C₁₄H₃₈N₄NiO₁₀ [P1̄] was studied in r2SCAN+rVV10, where its elastic constant (C24) equals 2.3 GPa, its elastic constant (C25) equals 2.8 GPa, its elastic constant (C26) equals 6.9 GPa, its elastic constant (C34) equals 2.5 GPa, its elastic constant (C35) equals 1.5 GPa and its elastic constant (C36) equals 2.9 GPa.

YBO₂Se [Cmc2₁] was studied in r2SCAN, where its elastic constant (C44) equals 47.0 GPa, its elastic constant (C55) equals 19.1 GPa and its elastic constant (C66) equals 0.8 GPa.

Cr₂HgO₇ [P3₂] was studied in r2SCAN+rVV10, where its elastic constant (C11) equals 49.8 GPa, its elastic constant (C12) equals 17.9 GPa, its elastic constant (C13) equals 20.9 GPa, its elastic constant (C33) equals 180 GPa, its elastic constant (C44) equals 5.9 GPa and its elastic constant (C14) equals 2.1 GPa.

Within r2SCAN+U, fenaksite (FeNaKSi₄O₁₀) is found to have an elastic constant (C11) of 168 GPa, an elastic constant (C12) of 33.1 GPa, an elastic constant (C13) of 33.4 GPa, an elastic constant (C22) of 51.6 GPa, an elastic constant (C23) of 41.4 GPa and an elastic constant (C33) of 143 GPa.